| compound | space group | system | method | remark | result |
|---|---|---|---|---|---|
| Er2Ni2Zr | R-3 | H_i center | r2SCAN meta-GGA | 4f moments left out | E_bind (single H interstitial) 1.09 eV; ΔV_rel(H_i) -1.4 Å^3; change in the cell's net magnetic moment due to a single hydrogen interstitial 0.00 μB |
| Sc3ZrTi | Amm2 | - | r2SCAN meta-GGA | - | density of states at the Fermi energy 0.87 per eV per atom |
| Ga2Ni9Ru | P4/mmm | - | r2SCAN meta-GGA | - | theoretical band gap E_g 0.00 eV |
| A15 GeMo3 | - | As_Mo center, 1/24 substitution | DFT (PBEsol) | - | DOS within ~0.4 eV of E_F 0.512 states/eV per atom |